Simulation summary

PET-OMAD-S+D3(BJ) (machine-learned potential) gives orthorhombic Mg$_{3}$PAs (No. 67) a unit cell volume of 429.7 Å³, a number of formula units Z of 4 and a volume per atom of 21.48 Å³.
PET-OMat-S (machine-learned potential) gives cubic Mo$_{3}$Cu (No. 221) a volume of the unit cell (Z = 1) of 59.16 Å³.
r2SCAN meta-GGA predicts that tetragonal B$_{7}$N$_{2}$P$_{5}$ (No. 119) has a conventional cell volume of 278.7 Å³ and a number of formula units Z of 2.
r2SCAN+SOC gives Fr2SbIBr4 (I4mm) a cell volume V (Z = 2) of 722.8 Å³.
DFT (PBEsol) predicts that orthorhombic ordered Na$_{0.5}$Li$_{0.5}$TaO$_{3}$ (No. 65) has a volume of the conventional unit cell of 232.4 Å³, a number of atoms in the cell of 20 and a volume per atom of 11.62 Å³.
r2SCAN meta-GGA predicts that tetragonal Rb$_{2}$SrPu$_{2}$O$_{7}$ (No. 139) has a unit cell volume (Z = 2) of 418.6 Å³.
r2SCAN meta-GGA gives monoclinic LuScTa$_{2}$O$_{8}$ (No. 3) a volume of the conventional unit cell (12 atoms) of 145.5 Å³ and a volume per atom of 12.12 Å³.
r2SCAN meta-GGA gives tetragonal Pd$_{2}$VAl (No. 123) a unit cell volume (4 atoms) of 57.76 Å³ and a volume per atom of 14.44 Å³.
PET-MAD-S 1.6+D3(BJ) (machine-learned potential) predicts that monoclinic BiSb$_{3}$Te$_{6}$ (No. 6) has a cell volume of 334.5 Å³ and a number of atoms in the cell of 10.
r2SCAN+rVV10 predicts that rhombohedral InAs (No. 160) has a unit-cell volume (hexagonal axes, Z = 15) of 843.3 Å³.
r2SCAN+rVV10 predicts that rhombohedral Na$_{3}$Ag$_{3}$W$_{2}$O$_{6}$F$_{6}$ (No. 148) has a conventional cell volume (hexagonal axes, 60 atoms) of 790.8 Å³.
SevenNet-l3i5 (machine-learned potential) gives orthorhombic MgLaNO (No. 29) a volume of the conventional unit cell of 256.3 Å³, a number of formula units Z of 4 and a volume per atom of 16.02 Å³.
r2SCAN meta-GGA gives LiPd2Bi2 (P-6m2) a unit-cell volume (Z = 1) of 99.35 Å³ and a volume per atom of 19.87 Å³.
rVV10 gives B2 NbRu a volume of the conventional unit cell of 32.69 Å³, a number of formula units Z of 1 and a volume per atom of 16.35 Å³.
r2SCAN+D4 predicts that hexagonal AuCuGa$_{2}$O$_{4}$ (No. 187) has a cell volume V of 90.83 Å³ and a number of formula units Z of 1.
r2SCAN+U predicts that CeMn3Cr4O12 (Im-3) has a conventional cell volume (Z = 2) of 407.2 Å³.
r2SCAN meta-GGA predicts that monoclinic Sr$_{2}$Ca$_{3}$Ni$_{2}$ (No. 12) has a unit-cell volume (Z = 2) of 443.7 Å³ and a volume per atom of 31.69 Å³.
PET-OMat-S (machine-learned potential) predicts that orthorhombic RbKNaLiTe$_{2}$ (No. 25) has a unit-cell volume of 208.2 Å³ and a number of formula units Z of 1.
DFT (PBEsol) predicts that ThFe2 (Fd-3m) has a conventional cell volume (Z = 8) of 379.8 Å³.
r2SCAN meta-GGA gives niggliite (PtSn) a conventional cell volume (4 atoms) of 81.32 Å³.
SCAN predicts that Mn3AuN (manganese gold nitride) (P-4m2) has a conventional cell volume (5 atoms) of 64.26 Å³.
DFT (PBEsol) predicts that orthorhombic TiNiGe (No. 62) has a unit cell volume (12 atoms) of 162.1 Å³.
DFT (PBE) predicts that hexagonal Ta$_{2}$NbN$_{3}$ (No. 187) has a volume of the unit cell of 65.48 Å³ and a number of atoms in the cell of 6.
r2SCAN meta-GGA gives orthorhombic PaSbO$_{5}$ (No. 51) a cell volume (14 atoms) of 198.9 Å³.
r2SCAN meta-GGA predicts that trigonal Sc$_{4}$Sn$_{2}$N$_{3}$ (No. 164) has a conventional cell volume (Z = 1) of 140.4 Å³.
MACE-MPA-0 (machine-learned potential) gives monoclinic Pt$_{4}$SiGe$_{3}$ (No. 6) a cell volume V of 130.9 Å³ and a number of formula units Z of 1.
HSE06 hybrid DFT predicts that cubic SrMg (No. 221) has a unit-cell volume of 74.90 Å³ and a number of formula units Z of 1.
EAM (force field) gives CoCuAl (P3m1) (remark: doubtful: it relaxed to a cell whose proportions differ from the given one's by over 8%) a volume of the conventional unit cell (Z = 1) of 39.31 Å³ and a volume per atom of 13.10 Å³.
r2SCAN meta-GGA gives rhombohedral SnGe$_{3}$Pb$_{10}$ (No. 160) a volume of the conventional unit cell (hexagonal axes) of 1555 Å³ and a number of formula units Z of 3.
r2SCAN+D3(BJ) gives trigonal HfSn$_{3}$SSe$_{7}$ (No. 156) a unit-cell volume (12 atoms) of 307.4 Å³.
r2SCAN meta-GGA predicts that Ti4Ta2C3S3 (C2/c) has a volume of the unit cell (Z = 4) of 616.8 Å³ and a volume per atom of 12.85 Å³.
r2SCAN meta-GGA predicts that CeRu3C (Pm-3m) has a cell volume (Z = 1) of 71.80 Å³ and a volume per atom of 14.36 Å³.